Computed values

Q: What does r2SCAN give for In2MgY3 (P4/mmm)?
A: The average volume per atom is 26.7 Å3/atom.

Q: What does HSE06 give for Mg3SeTe2 (Immm)?
A: The average volume per atom is 24.2 Å3/atom.

Q: What does PBEsol give for GeMoSi (P4/nmm)?
A: The average volume per atom is 14.8 Å3/atom.

Task: estimate the r2SCAN result for InGaAlSb3 (Cc).
Answer: average volume per atom 31.0 Å3/atom

Q: What does PET-OMAD-S (machine-learned potential) give for AlBa4 (I4/m)?
A: The average volume per atom is 47.8 Å3/atom.

Task: estimate the r2SCAN result for Mg4S3Te (Pmn2_1).
Answer: average volume per atom 25.1 Å3/atom

Q: What does r2SCAN give for a statistically disordered mixed crystal of ScxDy1−xAlO3 (x = 0.75) (Pnma)?
A: The average volume per atom is 9.5 Å3/atom.

Q: What does r2SCAN give for Ba3Pt2Cu (Pnma)?
A: The average volume per atom is 30.2 Å3/atom.